AgCuCdGeSe4 (I-4) by HSE06 + spin-orbit coupling => S (undoped, τ ∝ 1/DOS, 600 K) -635 uV/K, S (undoped, τ ∝ 1/DOS, 900 K) -413 uV/K
InSiTe3 (C2/m) by HSE06 + spin-orbit coupling => S (undoped, τ ∝ 1/DOS, 600 K) 372 uV/K, S (undoped, τ ∝ 1/DOS, 900 K) 108 uV/K
SnSe2 (Fd-3m) by r2SCAN + spin-orbit coupling (remark: The undoped crystal's own electrons and holes change the coefficient by 10 μV/K or more up to 10¹⁹ per cm³ at 600 K and up to 10²⁰ at 900 K, and the second set's often at heavier doping and lower temperature too. Those values, of which some even have their sign reversed, hang on the gap, and on giving electrons and holes the same relaxation time. r2SCAN usually makes a gap too narrow. HSE06 gives these bands a gap of 0.92 eV) => S (undoped, τ ∝ 1/DOS, 300 K) -920 uV/K, S (undoped, τ ∝ 1/DOS, 600 K) -482 uV/K, S (undoped, τ ∝ 1/DOS, 900 K) -335 uV/K
Zn2SnGeAs4 (I-4) by HSE06 + spin-orbit coupling => S (undoped, τ ∝ 1/DOS, 600 K) -670 uV/K, S (undoped, τ ∝ 1/DOS, 900 K) -440 uV/K
TiCoP (Pnma) by r2SCAN + spin-orbit coupling (remark: The undoped crystal's own electrons and holes change the coefficient by 10 μV/K or more up to 10²¹ per cm³ at 300 K, up to 10²¹ at 600 K and up to 10²¹ at 900 K, and the second set's often at heavier doping and lower temperature too. Those values, of which some even have their sign reversed, hang on the overlap, and on giving electrons and holes the same relaxation time. r2SCAN can close a real gap. HSE06 gives these bands no gap) => S (undoped, τ ∝ 1/DOS, 300 K) -55 uV/K, S (undoped, τ ∝ 1/DOS, 600 K) -50 uV/K, S (undoped, τ ∝ 1/DOS, 900 K) -38 uV/K
Nb3S5 (P1) by HSE06 + spin-orbit coupling => S (undoped, τ ∝ 1/DOS, 300 K) 31 uV/K, S (undoped, τ ∝ 1/DOS, 600 K) 47 uV/K, S (undoped, τ ∝ 1/DOS, 900 K) 58 uV/K
CaZnGe (P-6m2) by r2SCAN + spin-orbit coupling (remark: The undoped crystal's own electrons and holes change the coefficient by 10 μV/K or more up to 10²¹ per cm³ at 300 K, up to 10²¹ at 600 K and up to 10²¹ at 900 K, and the second set's often at heavier doping and lower temperature too. Those values, of which some even have their sign reversed, hang on the overlap, and on giving electrons and holes the same relaxation time. r2SCAN can close a real gap. HSE06 gives these bands no gap) => S (undoped, τ ∝ 1/DOS, 300 K) 30 uV/K, S (undoped, τ ∝ 1/DOS, 600 K) 66 uV/K, S (undoped, τ ∝ 1/DOS, 900 K) 62 uV/K
Ca2Pt3O8 (R-3m) by r2SCAN + spin-orbit coupling (remark: The undoped crystal's own electrons and holes change the coefficient by 10 μV/K or more up to 10¹⁸ per cm³ at 900 K, and the second set's often at heavier doping and lower temperature too. Those values hang on the gap, and on giving electrons and holes the same relaxation time. r2SCAN usually makes a gap too narrow. HSE06 gives these bands a gap of 2.98 eV) => S (undoped, τ ∝ 1/DOS, 900 K) -279 uV/K
Cu4In3AlSe8 (P1) by r2SCAN + spin-orbit coupling (remark: The undoped crystal's own electrons and holes change the coefficient by 10 μV/K or more up to 10¹⁹ per cm³ at 600 K and up to 10²⁰ at 900 K, and the second set's often at heavier doping and lower temperature too. Those values, of which some even have their sign reversed, hang on the gap, and on giving electrons and holes the same relaxation time. r2SCAN usually makes a gap too narrow. HSE06 gives these bands a gap of 1.01 eV) => S (undoped, τ ∝ 1/DOS, 300 K) -452 uV/K, S (undoped, τ ∝ 1/DOS, 600 K) -200 uV/K, S (undoped, τ ∝ 1/DOS, 900 K) -126 uV/K
Ba2P7Cl (P2_1/m) by r2SCAN + spin-orbit coupling => S (undoped, τ ∝ 1/DOS, 900 K) -104 uV/K
Zr2Ni2InBi (I-42d) by HSE06 + spin-orbit coupling => S (undoped, τ ∝ 1/DOS, 300 K) -679 uV/K, S (undoped, τ ∝ 1/DOS, 600 K) -362 uV/K, S (undoped, τ ∝ 1/DOS, 900 K) -271 uV/K
Hf3Pt4Bi2Sb2 (I-42m) by HSE06 + spin-orbit coupling => S (undoped, τ ∝ 1/DOS, 600 K) -569 uV/K, S (undoped, τ ∝ 1/DOS, 900 K) -392 uV/K
Tl2Se3 (C2/c) by r2SCAN + spin-orbit coupling (remark: The undoped crystal's own electrons and holes change the coefficient by 10 μV/K or more up to 10¹⁸ per cm³ at 600 K and up to 10¹⁹ at 900 K, and the second set's often at heavier doping and lower temperature too. Those values, of which some even have their sign reversed, hang on the gap, and on giving electrons and holes the same relaxation time. r2SCAN usually makes a gap too narrow. HSE06 gives these bands a gap of 0.97 eV) => S (undoped, τ ∝ 1/DOS, 600 K) -611 uV/K, S (undoped, τ ∝ 1/DOS, 900 K) -415 uV/K
Rb2SiAs2 (Ibam) by HSE06 + spin-orbit coupling => S (undoped, τ ∝ 1/DOS, 900 K) 77 uV/K
herzenbergite (SnS) by HSE06 + spin-orbit coupling => S (undoped, τ ∝ 1/DOS, 600 K) -838 uV/K, S (undoped, τ ∝ 1/DOS, 900 K) -546 uV/K
SiTe2 (I-42d) by HSE06 + spin-orbit coupling => S (undoped, τ ∝ 1/DOS, 900 K) 18 uV/K
Sr2SnSbP (P21/m) by HSE06 + spin-orbit coupling => S (undoped, τ ∝ 1/DOS, 600 K) -700 uV/K, S (undoped, τ ∝ 1/DOS, 900 K) -471 uV/K
LiGa (Fd-3m) by HSE06 + spin-orbit coupling => S (undoped, τ ∝ 1/DOS, 300 K) 112 uV/K, S (undoped, τ ∝ 1/DOS, 600 K) 95 uV/K, S (undoped, τ ∝ 1/DOS, 900 K) 80 uV/K
AgPt2S4 (P2/m) by HSE06 + spin-orbit coupling => S (undoped, τ ∝ 1/DOS, 600 K) -524 uV/K, S (undoped, τ ∝ 1/DOS, 900 K) -378 uV/K
Al2GeS (I-42d) by r2SCAN + spin-orbit coupling => S (undoped, τ ∝ 1/DOS, 900 K) -808 uV/K
La2BiN (P4/nmm) by r2SCAN + spin-orbit coupling (remark: The undoped crystal's own electrons and holes change the coefficient by 10 μV/K or more up to 10²⁰ per cm³ at 300 K, up to 10²⁰ at 600 K and up to 10²¹ at 900 K, and the second set's often at heavier doping and lower temperature too. Those values, of which some even have their sign reversed, hang on the overlap, and on giving electrons and holes the same relaxation time. r2SCAN can close a real gap) => S (undoped, τ ∝ 1/DOS, 600 K) -11 uV/K, S (undoped, τ ∝ 1/DOS, 900 K) -23 uV/K
CaCu2O2 (I41/amd) by r2SCAN + spin-orbit coupling => S (undoped, τ ∝ 1/DOS, 900 K) -888 uV/K
Ba2Mg2Sb3 (C2/m) by HSE06 + spin-orbit coupling => S (undoped, τ ∝ 1/DOS, 600 K) 73 uV/K, S (undoped, τ ∝ 1/DOS, 900 K) 95 uV/K
Tl3VSe4 (I-43m) by r2SCAN + spin-orbit coupling => S (undoped, τ ∝ 1/DOS, 900 K) 349 uV/K
Ba2CaIn2As4 (C2/m) by HSE06 + spin-orbit coupling => S (undoped, τ ∝ 1/DOS, 600 K) -602 uV/K, S (undoped, τ ∝ 1/DOS, 900 K) -395 uV/K
HgCd2Te3 (Cc) by r2SCAN + spin-orbit coupling (remark: The undoped crystal's own electrons and holes change the coefficient by 10 μV/K or more up to 10¹⁸ per cm³ at 600 K and up to 10¹⁹ at 900 K, and the second set's often at heavier doping and lower temperature too. Those values, of which some even have their sign reversed, hang on the gap, and on giving electrons and holes the same relaxation time. r2SCAN usually makes a gap too narrow. HSE06 gives these bands a gap of 0.72 eV) => S (undoped, τ ∝ 1/DOS, 300 K) -607 uV/K, S (undoped, τ ∝ 1/DOS, 600 K) -290 uV/K, S (undoped, τ ∝ 1/DOS, 900 K) -190 uV/K
NdSF (P4/nmm) by r2SCAN + spin-orbit coupling => S (undoped, τ ∝ 1/DOS, 900 K) -874 uV/K
KCuO2 (Cmcm) by r2SCAN + spin-orbit coupling (remark: The undoped crystal's own electrons and holes change the coefficient by 10 μV/K or more up to 10¹⁸ per cm³ at 900 K, and the second set's often at heavier doping and lower temperature too. Those values hang on the gap, and on giving electrons and holes the same relaxation time. r2SCAN usually makes a gap too narrow. HSE06 gives these bands a gap of 2.97 eV) => S (undoped, τ ∝ 1/DOS, 600 K) -694 uV/K, S (undoped, τ ∝ 1/DOS, 900 K) -426 uV/K
CuAlTeSe (I2_12_12_1) by r2SCAN + spin-orbit coupling (remark: The undoped crystal's own electrons and holes change the coefficient by 10 μV/K or more up to 10¹⁸ per cm³ at 900 K, and the second set's often at heavier doping and lower temperature too. Those values hang on the gap, and on giving electrons and holes the same relaxation time. r2SCAN usually makes a gap too narrow. HSE06 gives these bands a gap of 1.70 eV) => S (undoped, τ ∝ 1/DOS, 600 K) -930 uV/K, S (undoped, τ ∝ 1/DOS, 900 K) -618 uV/K
HoB2C2 (P4/mbm) by HSE06 => S (undoped, τ ∝ 1/DOS, 300 K) -3 uV/K, S (undoped, τ ∝ 1/DOS, 600 K) -3 uV/K, S (undoped, τ ∝ 1/DOS, 900 K) -1 uV/K
CuAlZrS4 (Imma) by HSE06 + spin-orbit coupling => S (undoped, τ ∝ 1/DOS, 600 K) -684 uV/K, S (undoped, τ ∝ 1/DOS, 900 K) -462 uV/K
half-Heusler TaCoSn (F-43m) by r2SCAN + spin-orbit coupling (remark: The undoped crystal's own electrons and holes change the coefficient by 10 μV/K or more up to 10¹⁸ per cm³ at 900 K, and the second set's often at heavier doping and lower temperature too. Those values hang on the gap, and on giving electrons and holes the same relaxation time. HSE06 gives these bands a gap of 1.44 eV) => S (undoped, τ ∝ 1/DOS, 600 K) -694 uV/K, S (undoped, τ ∝ 1/DOS, 900 K) -503 uV/K